DFT results

CaLu$_2$O$_6$Sn (R3, rhombohedral); PBEsol; static dielectric constant 13.1
BaFGaO$_4$Sr$_2$ (I4/mcm, tetragonal); r2SCAN; static dielectric constant 14.3
CdS$_3$Zn$_2$ (Fdd2, orthorhombic); r2SCANh; static dielectric constant 8.6
Ca$_3$F$_3$N (P2$_1$/m, monoclinic); PBEsol; static dielectric constant 11.6
Ca$_3$GeO$_9$Si$_2$ (P$\bar{1}$, triclinic); r2SCAN; static dielectric constant 7.3
ZnMn2GeO6 (R3); r2SCAN+U and HSE06; static dielectric constant 15.6
CrO$_4$Tb (I4$_1$22, tetragonal); r2SCAN+U and HSE06; static dielectric constant 12.9
alpha-O$_7$Si$_2$Y$_2$, -0.5% axial strain in the [001] direction; PBEsol; static dielectric constant 13.6
Au$_3$NbTe$_4$ (P$\bar{4}$3m, cubic), -1% equibiaxial strain in (110); PBEsol (remark: doubtful); static dielectric constant 12.6
BaHfLaO$_6$Sc (R3, rhombohedral); r2SCAN+D3(BJ); static dielectric constant 17.3
ordered Mg$_{0.5}$Zn$_{0.5}$S (Cm, monoclinic); r2SCAN; static dielectric constant 7.4
AlGa$_4$N$_6$Sc (P3m1, trigonal); PBEsol; static dielectric constant 10.8
BiIn$_4$O$_{12}$Sb$_3$ (Pm, monoclinic); r2SCAN; static dielectric constant 23.9
CdLu$_2$O$_4$ (Fd$\bar{3}$m, cubic); r2SCAN0; static dielectric constant 12.1
CoRb$_2$Se$_2$ (Ibam, orthorhombic); r2SCAN+rVV10 and HSE06; static dielectric constant 6.8
rocksaline MgMoN$_2$, +6.75% [0001]/[11$\bar{2}$0] shear strain; PBEsol; static dielectric constant 16.4